Calculated properties

(010) YNiZn3 surface (P2_1/m, No. 11), slab thickness = 4.0 Å
functional: PBEsol+DMFT
γ: 8.050 mJ/(mol K²)

Ag5AsSe6 (C2/m, No. 12)
functional: r2SCAN
energy above the hull (EAH): 48 meV atom⁻¹
E_coh: 2.78 eV/atom
DOS at the Fermi level: 0.52 per eV per atom
bare Sommerfeld coefficient: 14.6 mJ/(mol K²)
crystal density: 7.18 g cm⁻³

Ba2AuGa3Sn4 (P-4m2, No. 115)
functional: r2SCAN
energy above the hull (EAH): 39 meV atom⁻¹
E_coh: 3.39 eV/atom
DOS at the Fermi level: 0.30 per eV per atom
bare Sommerfeld coefficient: 7.1 mJ/(mol K²)
crystal density: 7.11 g cm⁻³
ΔHf (incl. SOC): -0.484 eV/atom

CuAl2-type Ta2Ni
functional: PBEsol+DMFT
γ: 8.160 mJ/(mol K²)

Ta4NbMo (P4/mmm, No. 123)
functional: PBEsol+DMFT
γ: 16.812 mJ/(mol K²)

Ti3Mg5 (Pmmm)
functional: PBEsol+DMFT
γ: 40.616 mJ/(mol K²)

(001) RhNi5Cu6 surface (P2/m, No. 10), slab thickness = 12.3 Å
functional: PBEsol+DMFT
γ: 87.94 mJ/(mol K²)

Mn12P7 (P-6)
functional: r2SCAN
energy above the hull (EAH): 16 meV atom⁻¹
E_coh: 3.83 eV/atom
DOS at the Fermi level: 0.45 per eV per atom
bare Sommerfeld coefficient: 20.1 mJ/(mol K²)
crystal density: 6.32 g cm⁻³